{"formula": "SiSeS", "sg": "P21/c", "case": "Fe substitutional on Si (FeSi), at the chemical potential limit most favorable to the defect", "xc": "r2SCAN+rVV10 with HSE06 band edges", "ΔEf(q = +2) with the Fermi energy at the VBM [eV]": 1.61, "ΔEf(q = +1) with the Fermi energy at the VBM [eV]": 1.01, "ΔEf(q = 0) with the Fermi energy at the VBM [eV]": 1.39, "ΔEf(q = -1) with the Fermi energy at the VBM [eV]": 2.65, "ΔEf(q = -2) with the Fermi energy at the VBM [eV]": 5.80, "ΔEf(q = -3) with the Fermi energy at the VBM [eV]": 9.96}
{"formula": "NaLiB2N2H10", "sg": "P-1", "case": "C on N's site, site 2i at 0.49 0.22 0.12, in equilibrium with the phases into which the crystal would decompose", "xc": "r2SCAN with HSE06 band edges", "ΔEf(q = 0) with the Fermi energy at the VBM [eV]": 2.59, "ΔEf(q = -1) with the Fermi energy at the VBM [eV]": 6.34}
{"formula": "AgCu2PS4", "sg": "I-42m", "case": "Ag self-interstitial (Ag_i), at the chemical potential limit most favorable to the defect", "xc": "r2SCAN with HSE06 band edges", "remark": "further charges may be stable", "ΔEf(q = +1) with the Fermi energy at the VBM [eV]": 0.70, "ΔEf(q = 0) with the Fermi energy at the VBM [eV]": 2.57, "ΔEf(q = -1) with the Fermi energy at the VBM [eV]": 4.36}
{"formula": "cubic sodium sulfide", "case": "Ca substitutional on Na (CaNa), at the chemical potential limit most favorable to the defect", "xc": "r2SCAN with HSE06 band edges", "ΔEf(q = +1) with the Fermi energy at the VBM [eV]": -2.25, "ΔEf(q = 0) with the Fermi energy at the VBM [eV]": 1.17}